DFT results

We ran DFT (r2SCAN) on La7Ir2Te2 in #44 and found that its net μ_spin (SOC) is 0.28 μB per formula unit.